* Ti<sub>2</sub>CF<sub>2</sub> MXene: r2SCAN+rVV10 formation energy -2.44 eV per atom